Experiment gives the interface of Si with Si0.5Ge0.5 a conduction band offset of 60 meV, or 0.06 eV (in size, film, 298 K, superlattice layers thicker than critical thickness, approximate, I-V transport) and a valence band offset of 240 meV, or 0.24 eV (Si0.5Ge0.5's edge is the higher, film, strained, on Si0.75Ge0.25 buffer, error 60 meV, in situ x-ray photoemission). When Si/Si0.5Ge0.5 on Si(110) is calculated with HSE06 + spin-orbit coupling, the ΔEc (second layer relative to the first layer) is 0.110 eV, the ΔEv (first layer relative to the second layer) is -0.539 eV, the calculated Eg(first layer) is 1.12 eV and the calculated Eg(second layer) is 0.693 eV.
When a Si1−xGex (x = 0.5625)/Si1−xSnx (x = 0.03125) heterostructure, coherently strained to (001)-oriented Si0.5Ge0.5 is calculated with HSE06 + spin-orbit coupling, the ΔEc (second layer relative to the first layer) is -0.432 eV, the ΔEv (first layer relative to the second layer) is 0.290 eV, the calculated Eg(first layer) is 0.966 eV and the calculated Eg(second layer) is 0.824 eV.